Computed values

When PdScTe (space group F-43m, cubic) (start: r²SCAN) is calculated with G0W0@r2SCAN, the τ<sub>e</sub> at 2 eV (G₀W₀) is 1.1 fs, the electron IMFP at 2 eV (G0W0) is 0.5 nm, the G0W0 quasiparticle lifetime of holes 2 eV below the Fermi level is 9.8 fs, the inelastic scattering length of holes at 2 eV in the G0W0 approximation is 5.0 nm and the electron IMFP at 5 eV (G0W0) is 0.5 nm.
When Ba2Rh2Sn (space group C2/c) is calculated with G0W0@r2SCAN, the τ<sub>e</sub> at 2 eV (G₀W₀) is 7.0 fs, the electron IMFP at 2 eV (G0W0) is 1.7 nm, the electron IMFP at 5 eV (G0W0) is 0.64 nm, the G0W0 quasiparticle lifetime of holes 2 eV below the Fermi level is 3.1 fs and the inelastic scattering length of holes at 2 eV in the G0W0 approximation is 0.4 nm.
We ran G0W0@r2SCAN on Sc<sub>2</sub>Co (space group I4/mcm, tetragonal) and found that its τ<sub>e</sub> at 2 eV (G₀W₀) is 3.24 fs, its electron IMFP at 2 eV (G0W0) is 0.6 nm, its electron IMFP at 5 eV (G0W0) is 0.2 nm, its G0W0 quasiparticle lifetime of holes 2 eV below the Fermi level is 4.0 fs and its inelastic scattering length of holes at 2 eV in the G0W0 approximation is 0.4 nm.
We ran G0W0@r2SCAN on ordered TaGe<sub>0.25</sub>Si<sub>1.75</sub> (space group C2, monoclinic) (start: r²SCAN) and found that its τ<sub>e</sub> at 2 eV (G₀W₀) is 13.8 fs, its electron IMFP at 2 eV (G0W0) is 7.2 nm, its G0W0 quasiparticle lifetime of holes 2 eV below the Fermi level is 14.7 fs, its inelastic scattering length of holes at 2 eV in the G0W0 approximation is 6.9 nm and its electron IMFP at 5 eV (G0W0) is 1.6 nm.
When Bi<sub>3</sub>Te<sub>2</sub>S<sub>2</sub> (space group C2/m, monoclinic) is calculated with G0W0@r2SCAN, the τ<sub>e</sub> at 2 eV (G₀W₀) is 4.4 fs, the electron IMFP at 2 eV (G0W0) is 1.6 nm, the electron IMFP at 5 eV (G0W0) is 1.4 nm, the G0W0 quasiparticle lifetime of holes 2 eV below the Fermi level is 13.4 fs and the inelastic scattering length of holes at 2 eV in the G0W0 approximation is 2.91 nm.
We ran G0W0@r2SCAN on Mg<sub>4</sub>Hg<sub>3</sub>Ga (space group P4/mmm, tetragonal) and found that its τ<sub>e</sub> at 2 eV (G₀W₀) is 12.8 fs, its electron IMFP at 2 eV (G0W0) is 19.4 nm, its electron IMFP at 5 eV (G0W0) is 3.4 nm, its G0W0 quasiparticle lifetime of holes 2 eV below the Fermi level is 8.6 fs and its inelastic scattering length of holes at 2 eV in the G0W0 approximation is 10.9 nm.
When rock-salt LuBi (space group Fm-3m, cubic) is calculated with G0W0@r2SCAN, the τ<sub>e</sub> at 2 eV (G₀W₀) is 14.7 fs, the electron IMFP at 2 eV (G0W0) is 10.1 nm, the electron IMFP at 5 eV (G0W0) is 1.8 nm, the G0W0 quasiparticle lifetime of holes 2 eV below the Fermi level is 14.8 fs and the inelastic scattering length of holes at 2 eV in the G0W0 approximation is 6.4 nm.
When SnAsSe<sub>3</sub> (space group R3m, rhombohedral) is calculated with G0W0@r2SCAN, the τ<sub>e</sub> at 2 eV (G₀W₀) is 7.6 fs, the electron IMFP at 2 eV (G0W0) is 3.0 nm, the electron IMFP at 5 eV (G0W0) is 0.9 nm, the G0W0 quasiparticle lifetime of holes 2 eV below the Fermi level is 5.7 fs and the inelastic scattering length of holes at 2 eV in the G0W0 approximation is 2.5 nm.
We ran G0W0@r2SCAN on ScMo (space group Pm-3m, cubic) and found that its τ<sub>e</sub> at 2 eV (G₀W₀) is 5.1 fs, its electron IMFP at 2 eV (G0W0) is 2.2 nm, its electron IMFP at 5 eV (G0W0) is 0.5 nm, its G0W0 quasiparticle lifetime of holes 2 eV below the Fermi level is 2.1 fs and its inelastic scattering length of holes at 2 eV in the G0W0 approximation is 0.6 nm.